1. rhombohedral Bi₂Se₃ (space group R3̄c, #167): r²SCAN+rVV10 shifted to the HSE06 gap calculated E_onset − E_g 0.36 eV, lowest photon energy with direct absorption coefficient α_dir ≥ 10 μm⁻¹ 1.87 eV, absorption coefficient at 589 nm from direct transitions 35 per μm, ideal PCE at 0.5 μm absorber thickness (direct transitions only) 21.9 %
2. monoclinic CaBiCoO₅ (space group P2₁/c, #14): r²SCAN+U shifted to the HSE06 gap calculated E_onset − E_g 0.28 eV, lowest photon energy with direct absorption coefficient α_dir ≥ 10 μm⁻¹ 3.01 eV, absorption coefficient at 589 nm from direct transitions 0.00 per μm, ideal PCE at 0.5 μm absorber thickness (direct transitions only) 7.5 %
3. monoclinic Pb₄Te₂SeS (space group P2/m, #10): r²SCAN+rVV10 shifted to the HSE06 gap calculated E_onset − E_g 0.31 eV, lowest photon energy with direct absorption coefficient α_dir ≥ 10 μm⁻¹ 1.77 eV, absorption coefficient at 589 nm from direct transitions 30 per μm, ideal PCE at 0.5 μm absorber thickness (direct transitions only) 23.6 %
4. tetragonal Ag₃SbO₄ (space group P4₁22, #91): r²SCAN shifted to the HSE06 gap calculated E_onset − E_g 0.51 eV, lowest photon energy with direct absorption coefficient α_dir ≥ 10 μm⁻¹ 2.75 eV, absorption coefficient at 589 nm from direct transitions 4.7 per μm, ideal PCE at 0.5 μm absorber thickness (direct transitions only) 18.3 %